Computed values

DFT (r2SCAN) gives MoNi9In2 (P4/mmm) an energy above the convex hull of 33 meV/atom, a cohesive energy per atom of 4.42 eV/atom, an electronic DOS g(E_F) of 0.34 per eV per atom, a bare electronic specific heat coefficient γ of 9.6 mJ/(mol K²) and a mass density of 9.66 g/cc.
DFT (r2SCAN) predicts that Al₄PdSr (No. 51) has an energy above the convex hull of 45 meV/atom, a cohesive energy per atom of 3.86 eV/atom, an electronic DOS g(E_F) of 0.28 per eV per atom, a bare electronic specific heat coefficient γ of 4.02 mJ/(mol K²) and a mass density of 4.15 g/cc.
r²SCAN+rVV10 gives Ca2PuI6 (C2/m) an energy above the convex hull of 22 meV/atom, a cohesive energy per atom of 3.55 eV/atom, an electronic DOS g(E_F) of 0.08 per eV per atom, a bare electronic specific heat coefficient γ of 1.71 mJ/(mol K²), a mass density of 4.88 g/cc and a formation energy with SOC of -1.628 eV/atom.
PBEsol+DMFT gives In₅NiY₃ (No. 189) an electronic specific-heat coefficient γ of 7.938 mJ/(mol K²).
DFT (r2SCAN) predicts that Zr2TiS4 (C2/m) has an energy above the convex hull of 54 meV/atom, a cohesive energy per atom of 5.73 eV/atom, an electronic DOS g(E_F) of 0.38 per eV per atom, a bare electronic specific heat coefficient γ of 6.23 mJ/(mol K²) and a mass density of 4.38 g/cc.
DFT (r2SCAN) gives V₃GaFeSe₈ (No. 160) an energy above the convex hull of 0.0 meV/atom, a cohesive energy per atom of 4.02 eV/atom, an electronic DOS g(E_F) of 0.19 per eV per atom, a bare electronic specific heat coefficient γ of 5.7 mJ/(mol K²) and a mass density of 5.61 g/cc.
DFT (r2SCAN) predicts that hexagonal La₂O₂S has a heat capacity C_v at 50 K of 22.5 J/(mol K), a heat capacity C_v at 100 K of 59.5 J/(mol K), a heat capacity C_v at 200 K of 97.0 J/(mol K), a heat capacity C_v at 298 K of 110.0 J/(mol K), a heat capacity C_v at 600 K of 120.5 J/(mol K) and a heat capacity C_v at 1000 K of 123.5 J/(mol K).
DFT (r2SCAN) gives Cr₂CoAg₂S₆ (No. 12) a heat capacity C_v at 50 K of 58 J/(mol K), a heat capacity C_v at 100 K of 128 J/(mol K), a heat capacity C_v at 200 K of 213 J/(mol K), a heat capacity C_v at 298 K of 243 J/(mol K), a heat capacity C_v at 600 K of 266 J/(mol K) and a heat capacity C_v at 1000 K of 272 J/(mol K).
DFT (r2SCAN) predicts that AlPt₂ScCa (No. 119) has an energy above the convex hull of 67 meV/atom, a cohesive energy per atom of 5.32 eV/atom, an electronic DOS g(E_F) of 0.48 per eV per atom, a bare electronic specific heat coefficient γ of 5.60 mJ/(mol K²), a mass density of 8.17 g/cc and a formation energy with SOC of -1.096 eV/atom.
PBEsol+DMFT gives MgNi₂Nb (No. 123) an electronic specific-heat coefficient γ of 7.868 mJ/(mol K²).
r²SCAN+rVV10 predicts that InLa₃Sb (No. 69) has an energy above the convex hull of 91 meV/atom, a cohesive energy per atom of 4.46 eV/atom, an electronic DOS g(E_F) of 0.54 per eV per atom, a bare electronic specific heat coefficient γ of 6.40 mJ/(mol K²), a mass density of 6.79 g/cc and a formation energy with SOC of -0.832 eV/atom.
DFT (r2SCAN) predicts that Zn₅Cu₆Ti (No. 65) has an energy above the convex hull of 42 meV/atom, a cohesive energy per atom of 3.05 eV/atom, an electronic DOS g(E_F) of 0.30 per eV per atom, a bare electronic specific heat coefficient γ of 8.4 mJ/(mol K²) and a mass density of 8.22 g/cc.
DFT (r2SCAN) predicts that Ru₅Zr₄Mg (No. 123) has an energy above the convex hull of 32 meV/atom, a cohesive energy per atom of 6.19 eV/atom, an electronic DOS g(E_F) of 0.37 per eV per atom, a bare electronic specific heat coefficient γ of 8.7 mJ/(mol K²) and a mass density of 8.79 g/cc.
DFT (r2SCAN) predicts that aluminate sodalite Al₆Ca₄O₁₂Te has a S_vib(50 K) of 44 J/(mol K), a S_vib(100 K) of 129 J/(mol K), a S_vib(200 K) of 299 J/(mol K), a S_vib(298 K) of 444 J/(mol K), a S_vib(600 K) of 770 J/(mol K) and a S_vib(1000 K) of 1044 J/(mol K).
DFT (r2SCAN) gives Ga₃Pt₁₂Mn (No. 123) an energy above the convex hull of 22 meV/atom, a cohesive energy per atom of 5.46 eV/atom, an electronic DOS g(E_F) of 0.76 per eV per atom, a bare electronic specific heat coefficient γ of 28.6 mJ/(mol K²), a mass density of 18.1 g/cc and a formation energy with SOC of -0.439 eV/atom.
PBEsol+DMFT predicts that VWTe₄ (No. 187) has an electronic specific-heat coefficient γ of 19.128 mJ/(mol K²).